DFT results

According to DFT (r2SCAN), LaYO2(CN2) (space group P3m1) has a powder d of 1.17 pm/V, a largest d with pump and harmonic polarised alike of 1.56 pm/V and a Miller ratio of 0.048 pm/V.
According to DFT (r2SCAN), AgZn2AlTe4 (space group I-42m) has a powder d of 45.3 pm/V, a largest d with pump and harmonic polarised alike of 61.9 pm/V and a Miller ratio of 0.143 pm/V.
According to DFT (r2SCAN), SrSn3Se4 (space group Pm) has a powder d of 77.1 pm/V, a largest d with pump and harmonic polarised alike of 103 pm/V and a Miller ratio of 0.041 pm/V.
At the DFT (r2SCAN) level, Ag2ScGaSe4 (space group I-4) shows a powder d of 42.3 pm/V, a largest d with pump and harmonic polarised alike of 57.8 pm/V and a Miller ratio of 0.201 pm/V.
At the DFT (r2SCAN) level, half-Heusler ScNiSb (space group F-43m) shows a powder d of 121 pm/V, a largest d with pump and harmonic polarised alike of 166 pm/V, a refractive index of 4.076 and a Miller ratio of 0.032 pm/V.
At the DFT (r2SCAN) level, BiTiNbO6 (space group P1) shows a powder d of 2.84 pm/V, a largest d with pump and harmonic polarised alike of 5.94 pm/V and a Miller ratio of 0.032 pm/V.
At the DFT (r2SCAN) level, SrGaAsO (space group P6_3mc) shows a powder d of 5.19 pm/V, a largest d with pump and harmonic polarised alike of 6.69 pm/V and a Miller ratio of 0.024 pm/V.
At the DFT (r2SCAN) level, Ba3Lu4O9 (space group R32) shows a powder d of 0.13 pm/V, a largest d with pump and harmonic polarised alike of 0.19 pm/V and a Miller ratio of 0.005 pm/V.
According to DFT (r2SCAN), ordered CdTe0.25Se0.5S0.25 (space group I-42m) has a powder d of 28.9 pm/V, a largest d with pump and harmonic polarised alike of 39.5 pm/V and a Miller ratio of 0.167 pm/V.
At the DFT (r2SCAN) level, ordered CdSe0.2S0.8 (space group R3m) shows a powder d of 14.5 pm/V, a largest d with pump and harmonic polarised alike of 21.4 pm/V and a Miller ratio of 0.140 pm/V.
At the DFT (r2SCAN) level, GaSiAsSe (space group P3m1) shows a powder d of 4.50 pm/V, a largest d with pump and harmonic polarised alike of 6.74 pm/V and a Miller ratio of 0.012 pm/V.
At the DFT (r2SCAN) level, Ca4Bi6O13 (space group Amm2) shows a powder d of 2.90 pm/V, a largest d with pump and harmonic polarised alike of 5.18 pm/V and a Miller ratio of 0.046 pm/V.
According to DFT (r2SCAN), AgBiMo2O8 (space group I-4m2) has a powder d of 6.76 pm/V, a largest d with pump and harmonic polarised alike of 9.24 pm/V and a Miller ratio of 0.155 pm/V.
At the DFT (r2SCAN) level, ordered W0.75Mo0.25SeS (space group P3m1) shows a powder d of 3.43 pm/V, a largest d with pump and harmonic polarised alike of 4.91 pm/V and a Miller ratio of 0.003 pm/V.
According to DFT (r2SCAN), CsGeB3O7 (space group Pna2_1) has a powder d of 0.69 pm/V, a largest d with pump and harmonic polarised alike of 1.28 pm/V and a Miller ratio of 0.198 pm/V.
At the DFT (r2SCAN) level, ZnInGaO4 (space group R3m) shows a powder d of 2.00 pm/V, a largest d with pump and harmonic polarised alike of 2.56 pm/V and a Miller ratio of 0.068 pm/V.